Simulation summary

crystal, symmetry, method, result
SrAu4As2, No. 136, r²SCAN, "ε″ (interband, 0.5 eV) 30; ε″ (interband, 0.75 eV) 21; ε″ (interband, 1 eV) 20; ε″ (interband, 1.25 eV) 27; ε″ (interband, 1.5 eV) 23; ε″ (interband, 2 eV) 17"
Rh2CuZn3, P4/mmm, r²SCAN, "ε″ (interband, 3 eV) 9.9; ε″ (interband, 5 eV) 6.8"
Ba2Ag3AuGa4, No. 115, r²SCAN, "ε″ (interband, 3 eV) 4.8; ε″ (interband, 5 eV) 5.5"
BaAu10In2, No. 69, r²SCAN, "ε″ (interband, 3 eV) 7.3; ε″ (interband, 5 eV) 4.8"
BaAuSb, No. 194, r2SCAN+rVV10, "ε″ (interband, 3 eV) 8.1; ε″ (interband, 5 eV) 7.0"
TaNb3In2C2, P3m1, r²SCAN, "ε″ (interband, 3 eV) 20; ε″ (interband, 5 eV) 13"
CaPd2PtB, No. 99, r²SCAN, "ε″ (interband, 0.5 eV) 37; ε″ (interband, 0.75 eV) 18; ε″ (interband, 1 eV) 19; ε″ (interband, 1.25 eV) 25; ε″ (interband, 1.5 eV) 22; ε″ (interband, 2 eV) 21"
ZrBr, No. 166, r2SCAN+rVV10, "ε″ (interband, 3 eV) 19; ε″ (interband, 5 eV) 8.8"
Ba2Ir2In, No. 15, r²SCAN, "ε″ (interband, 0.5 eV) 19; ε″ (interband, 0.75 eV) 21; ε″ (interband, 1 eV) 19; ε″ (interband, 1.25 eV) 19; ε″ (interband, 1.5 eV) 17; ε″ (interband, 2 eV) 19"
Ir5ZnGa4, No. 123, r²SCAN, "ε″ (interband, 3 eV) 13; ε″ (interband, 5 eV) 6.8"
LaMgGa2, No. 62, r²SCAN, "ε″ (interband, 0.5 eV) 47; ε″ (interband, 0.75 eV) 29; ε″ (interband, 1 eV) 19; ε″ (interband, 1.25 eV) 21; ε″ (interband, 1.5 eV) 19; ε″ (interband, 2 eV) 21"
SrLa3Ru, No. 65, r²SCAN, "ε″ (interband, 3 eV) 11; ε″ (interband, 5 eV) 3.8"